{"formula": "LaRu3B2", "sg": "P6/mmm", "xc": "r2SCAN", "bulk modulus K [GPa]": 222}
{"formula": "tetragonal HfTiGe", "sg": "P4/mbm, no. 127", "case": "(1+1) SL", "xc": "PET-OMat-S (machine-learned potential)", "bulk modulus K [GPa]": 130}
{"formula": "rhombohedral SrGa2Si2As2", "sg": "R-3m, no. 166", "xc": "r2SCAN+rVV10", "bulk modulus K [GPa]": 70}
{"formula": "PdCuZnAl", "sg": "F-43m", "xc": "r2SCAN", "bulk modulus K [GPa]": 151}
{"formula": "orthorhombic GdRuPd", "sg": "Imma, no. 74", "xc": "PET-OMat-S (machine-learned potential)", "bulk modulus K [GPa]": 144}
{"formula": "orthorhombic Y2CoRhAl4", "sg": "Amm2, no. 38", "xc": "r2SCAN", "bulk modulus K [GPa]": 95}
{"formula": "trigonal Cu8Cr4Ge7O24", "sg": "P-3m1, no. 164", "xc": "r2SCAN+U", "bulk modulus K [GPa]": 178}
{"formula": "Zr3TaN4", "sg": "Pm-3m", "xc": "r2SCAN+rVV10", "bulk modulus K [GPa]": 289}
{"formula": "BeCd4Se2Te3", "sg": "Cm", "xc": "SevenNet-l3i5 (machine-learned potential)", "bulk modulus K [GPa]": 40}
{"formula": "tetragonal Hf2Pt9Ga", "sg": "P4/mmm, no. 123", "xc": "r2SCAN", "bulk modulus K [GPa]": 244}
{"formula": "hexagonal InHf4N3", "sg": "P6_3/mmc, no. 194", "xc": "r2SCAN", "bulk modulus K [GPa]": 198}
{"formula": "tetragonal MgHfCuIn", "sg": "P4mm, no. 99", "xc": "r2SCAN", "bulk modulus K [GPa]": 76}